Computed values

At the r2SCAN+rVV10 level, Ca₂ORa₂Sb₂ [I4/mmm, No. 139] shows an absolute value of the nuclear quadrupole coupling constant of oxygen of 0.074 MHz and a highest nuclear quadrupole resonance frequency of oxygen of 0.022 MHz.

According to DFT-r2SCAN, MoPtRhV [Pmmm, No. 47] has an absolute value of the nuclear quadrupole coupling constant of molybdenum of 0.548 MHz and a highest nuclear quadrupole resonance frequency of molybdenum of 0.158 MHz.

At the DFT-r2SCAN level, As₂Ca₄S [I4̄2d, No. 122] shows an absolute value of the nuclear quadrupole coupling constant of arsenic of 36.9 MHz, a highest nuclear quadrupole resonance frequency of arsenic of 19.8 MHz, a sulfur electric field gradient (Vzz) of 2.15 ×10²¹ V/m², an EFG asymmetry parameter η at the S site of 0.00, an absolute value of the nuclear quadrupole coupling constant of sulfur of 3.60 MHz and a highest nuclear quadrupole resonance frequency of sulfur of 1.80 MHz.

According to DFT-r2SCAN, MgTi2Mo [P4/mmm] has an absolute value of the nuclear quadrupole coupling constant of titanium of 15.1 MHz, a highest nuclear quadrupole resonance frequency of titanium of 3.24 MHz, a molybdenum electric field gradient (Vzz) of 7.96 ×10²¹ V/m², an EFG asymmetry parameter η at the Mo site of 0.00, an absolute value of the nuclear quadrupole coupling constant of molybdenum of 4.24 MHz and a highest nuclear quadrupole resonance frequency of molybdenum of 1.27 MHz.

According to r2SCAN+rVV10, C₃H₈INO₂ [P2₁/c, No. 14] has an absolute value of the nuclear quadrupole coupling constant of iodine of 141 MHz and a highest nuclear quadrupole resonance frequency of iodine of 37.5 MHz.

At the r2SCAN+rVV10 level, KNaPaI6 [P-31c] shows an absolute value of the nuclear quadrupole coupling constant of sodium of 0.052 MHz, a highest nuclear quadrupole resonance frequency of sodium of 0.026 MHz, an iodine electric field gradient (Vzz) of 12.6 ×10²¹ V/m², an EFG asymmetry parameter η at the I site of 0.54, an absolute value of the nuclear quadrupole coupling constant of iodine of 209 MHz and a highest nuclear quadrupole resonance frequency of iodine of 59.7 MHz.

According to DFT-r2SCAN, CeInRu [C2/m, No. 12] has an absolute value of the nuclear quadrupole coupling constant of indium of 182 MHz and a highest nuclear quadrupole resonance frequency of indium of 29.9 MHz.

According to DFT-r2SCAN, MgZr [P4/nmm] has an absolute value of the nuclear quadrupole coupling constant of zirconium of 6.30 MHz and a highest nuclear quadrupole resonance frequency of zirconium of 1.89 MHz.

According to r2SCAN+rVV10, C₁₁H₁₄ClN₃O [P2₁, No. 4] has an absolute value of the nuclear quadrupole coupling constant of chlorine of 6.62 MHz and a highest nuclear quadrupole resonance frequency of chlorine of 3.43 MHz.

At the DFT-r2SCAN level, Sr(OH)I [C2/m] shows an absolute value of the nuclear quadrupole coupling constant of oxygen of 8.02 MHz, a highest nuclear quadrupole resonance frequency of oxygen of 2.40 MHz, a hydrogen electric field gradient (Vzz) of 4.47 ×10²¹ V/m², an EFG asymmetry parameter η at the H site of 0.01, an absolute value of the nuclear quadrupole coupling constant of hydrogen of 0.309 MHz and a highest nuclear quadrupole resonance frequency of hydrogen of 0.232 MHz.

According to r2SCAN+rVV10, I₄InOTa [C2, No. 5] has an absolute value of the nuclear quadrupole coupling constant of tantalum of 4985 MHz, a highest nuclear quadrupole resonance frequency of tantalum of 1068 MHz, an oxygen electric field gradient (Vzz) of -1.18 ×10²¹ V/m², an EFG asymmetry parameter η at the O site of 0.07, an absolute value of the nuclear quadrupole coupling constant of oxygen of 0.729 MHz and a highest nuclear quadrupole resonance frequency of oxygen of 0.219 MHz.

At the r2SCAN+U level, BCoF₅ [C2/c, No. 15] shows an absolute value of the nuclear quadrupole coupling constant of boron of 0.032 MHz and a highest nuclear quadrupole resonance frequency of boron of 0.016 MHz.

At the DFT-r2SCAN level, TaV₂W₂ [R3̄m, No. 166] shows an absolute value of the nuclear quadrupole coupling constant of vanadium of 0.519 MHz, a highest nuclear quadrupole resonance frequency of vanadium of 0.111 MHz, a tungsten electric field gradient (Vzz) of -5.87 ×10²¹ V/m² and an EFG asymmetry parameter η at the W site of 0.00.

According to DFT-r2SCAN, Cu₄InTi [F4̄3m, No. 216] has an absolute value of the nuclear quadrupole coupling constant of copper of 29.7 MHz, a highest nuclear quadrupole resonance frequency of copper of 14.8 MHz, an indium electric field gradient (Vzz) of -0.45 ×10²¹ V/m², an EFG asymmetry parameter η at the In site of 0.27, an absolute value of the nuclear quadrupole coupling constant of indium of 8.32 MHz and a highest nuclear quadrupole resonance frequency of indium of 1.38 MHz.

According to DFT-r2SCAN, BaLi₂S₂ [I4/mmm, No. 139] has an absolute value of the nuclear quadrupole coupling constant of barium of 4.45 MHz, a highest nuclear quadrupole resonance frequency of barium of 2.22 MHz, a sulfur electric field gradient (Vzz) of -0.51 ×10²¹ V/m², an EFG asymmetry parameter η at the S site of 0.00, an absolute value of the nuclear quadrupole coupling constant of sulfur of 0.858 MHz and a highest nuclear quadrupole resonance frequency of sulfur of 0.429 MHz.

At the DFT-r2SCAN level, B₂CoTa₂ [Immm, No. 71] shows an absolute value of the nuclear quadrupole coupling constant of cobalt of 22.2 MHz, a highest nuclear quadrupole resonance frequency of cobalt of 4.46 MHz, a boron electric field gradient (Vzz) of 0.50 ×10²¹ V/m², an EFG asymmetry parameter η at the B site of 0.54, an absolute value of the nuclear quadrupole coupling constant of boron of 0.487 MHz and a highest nuclear quadrupole resonance frequency of boron of 0.255 MHz.

At the DFT-r2SCAN level, La₂O₂S [P6₃/mmc, No. 194] shows an absolute value of the nuclear quadrupole coupling constant of oxygen of 0.597 MHz, a highest nuclear quadrupole resonance frequency of oxygen of 0.179 MHz, a sulfur electric field gradient (Vzz) of 1.58 ×10²¹ V/m², an EFG asymmetry parameter η at the S site of 0.00, an absolute value of the nuclear quadrupole coupling constant of sulfur of 2.66 MHz and a highest nuclear quadrupole resonance frequency of sulfur of 1.33 MHz.

At the r2SCAN+rVV10 level, BaBi₂MgSc [I4̄m2, No. 119] shows an absolute value of the nuclear quadrupole coupling constant of scandium of 1.69 MHz, a highest nuclear quadrupole resonance frequency of scandium of 0.360 MHz, a magnesium electric field gradient (Vzz) of 0.94 ×10²¹ V/m², an EFG asymmetry parameter η at the Mg site of 0.02, an absolute value of the nuclear quadrupole coupling constant of magnesium of 4.53 MHz and a highest nuclear quadrupole resonance frequency of magnesium of 1.36 MHz.

At the DFT-r2SCAN level, CsGdO₃Zn [Cmcm, No. 63] shows an absolute value of the nuclear quadrupole coupling constant of gadolinium of 615 MHz, a highest nuclear quadrupole resonance frequency of gadolinium of 320 MHz, a zinc electric field gradient (Vzz) of -9.80 ×10²¹ V/m², an EFG asymmetry parameter η at the Zn site of 0.45, an absolute value of the nuclear quadrupole coupling constant of zinc of 28.9 MHz and a highest nuclear quadrupole resonance frequency of zinc of 8.36 MHz.

According to r2SCAN+rVV10, C₁₂H₁₃ClN₂OS [P1̄, No. 2] has an absolute value of the nuclear quadrupole coupling constant of sulfur of 33.4 MHz, a highest nuclear quadrupole resonance frequency of sulfur of 18.4 MHz, a chlorine electric field gradient (Vzz) of 35.4 ×10²¹ V/m², an EFG asymmetry parameter η at the Cl site of 0.12, an absolute value of the nuclear quadrupole coupling constant of chlorine of 69.9 MHz and a highest nuclear quadrupole resonance frequency of chlorine of 35.1 MHz.

At the DFT-r2SCAN level, PdPtZn [I4mm, No. 107] shows an absolute value of the nuclear quadrupole coupling constant of zinc of 4.44 MHz and a highest nuclear quadrupole resonance frequency of zinc of 1.33 MHz.

At the r2SCAN+U level, K2MnU3O11 [R-3c] shows an absolute value of the nuclear quadrupole coupling constant of manganese of 7.96 MHz and a highest nuclear quadrupole resonance frequency of manganese of 2.39 MHz.

At the DFT-r2SCAN level, Au6GaGe [P-1] shows an absolute value of the nuclear quadrupole coupling constant of germanium of 28.0 MHz and a highest nuclear quadrupole resonance frequency of germanium of 4.67 MHz.

At the DFT-r2SCAN level, Ba₂N₆Re₂Sr [C2/m, No. 12] shows an absolute value of the nuclear quadrupole coupling constant of strontium of 50.1 MHz, a highest nuclear quadrupole resonance frequency of strontium of 8.34 MHz, a rhenium electric field gradient (Vzz) of 42.3 ×10²¹ V/m², an EFG asymmetry parameter η at the Re site of 0.39, an absolute value of the nuclear quadrupole coupling constant of rhenium of 1985 MHz and a highest nuclear quadrupole resonance frequency of rhenium of 579 MHz.

According to DFT-r2SCAN, MgSbZr [P4/nmm, No. 129] has an absolute value of the nuclear quadrupole coupling constant of zirconium of 10.5 MHz, a highest nuclear quadrupole resonance frequency of zirconium of 3.16 MHz, an antimony electric field gradient (Vzz) of -8.13 ×10²¹ V/m², an EFG asymmetry parameter η at the Sb site of 0.00, an absolute value of the nuclear quadrupole coupling constant of antimony of 107 MHz and a highest nuclear quadrupole resonance frequency of antimony of 32.0 MHz.

According to r2SCAN+rVV10, Cs₂Li₂NpSe₄ [C2/m, No. 12] has an absolute value of the nuclear quadrupole coupling constant of lithium of 0.045 MHz and a highest nuclear quadrupole resonance frequency of lithium of 0.024 MHz.

According to DFT-r2SCAN, CTiV₂ [Cmcm, No. 63] has an absolute value of the nuclear quadrupole coupling constant of vanadium of 2.63 MHz, a highest nuclear quadrupole resonance frequency of vanadium of 0.549 MHz, a carbon electric field gradient (Vzz) of 0.78 ×10²¹ V/m² and an EFG asymmetry parameter η at the C site of 0.37.

At the r2SCAN+rVV10 level, C₁₀H₆O₂S₂ [P2₁/c, No. 14] shows an absolute value of the nuclear quadrupole coupling constant of sulfur of 26.5 MHz and a highest nuclear quadrupole resonance frequency of sulfur of 13.5 MHz.

According to DFT-r2SCAN, AlCu₄GaScTi [P4/mmm, No. 123] has an absolute value of the nuclear quadrupole coupling constant of titanium of 6.56 MHz, a highest nuclear quadrupole resonance frequency of titanium of 1.41 MHz, a copper electric field gradient (Vzz) of -0.55 ×10²¹ V/m², an EFG asymmetry parameter η at the Cu site of 0.66, an absolute value of the nuclear quadrupole coupling constant of copper of 2.95 MHz and a highest nuclear quadrupole resonance frequency of copper of 1.58 MHz.

At the r2SCAN+rVV10 level, Bi₂Cs₂Zr [Ibam, No. 72] shows an absolute value of the nuclear quadrupole coupling constant of zirconium of 28.3 MHz, a highest nuclear quadrupole resonance frequency of zirconium of 8.48 MHz, a bismuth electric field gradient (Vzz) of 36.2 ×10²¹ V/m², an EFG asymmetry parameter η at the Bi site of 0.22, an absolute value of the nuclear quadrupole coupling constant of bismuth of 370 MHz and a highest nuclear quadrupole resonance frequency of bismuth of 61.4 MHz.

At the DFT-r2SCAN level, Ge₃Pd₄ScSr₂ [P4̄m2, No. 115] shows an absolute value of the nuclear quadrupole coupling constant of scandium of 16.0 MHz and a highest nuclear quadrupole resonance frequency of scandium of 3.44 MHz.

According to DFT-r2SCAN, PdSb₂Sc₆ [P6̄2m, No. 189] has an absolute value of the nuclear quadrupole coupling constant of antimony of 13.8 MHz and a highest nuclear quadrupole resonance frequency of antimony of 4.15 MHz.